Simulation summary

Crystal, Space group, Case, Functional, Effective mass of electrons [m_0]
monoclinic C11H12O3, P21, -, r2SCAN+rVV10, 30.00
cubic Fr2PdF6, Fm-3m, -, r2SCAN, 3.73
RbAg2SbCl6, R3, -, r2SCAN+rVV10, 1.50
Ca3P6O6N8, P-3, -, r2SCAN, 1.10
Ag3(AsF6)F6, P-1, -, r2SCAN, 0.69
HfZr2S3Se3, R3, "sheet, 3 layers", HSE06+D3, 0.44
monoclinic vanadyl arsenate (VO(AsO4)), P21/c, -, r2SCAN, 14.00
LiSrRhF6, P312, -, r2SCAN, 10.00
orthorhombic RbMgInO3, Cmcm, -, r2SCAN, 0.33
monoclinic Rb2AuGaH6, Cm, -, r2SCAN, 1.10
PbCdSe2, Pmc21, -, GLLB-SC, 0.51
triclinic C13H18N2O2S, P-1, -, r2SCAN+rVV10, 4.30
cubic Na6SnCl8, Fm-3m, -, r2SCAN+rVV10, 0.85
monoclinic C17H15BrO2, P21, -, r2SCAN+rVV10, 8.50
rhombohedral Al8P7As, R3m, -, PBEsol, 0.32
dittmarite-type KMgPO4·H2O, -, -, r2SCAN, 0.48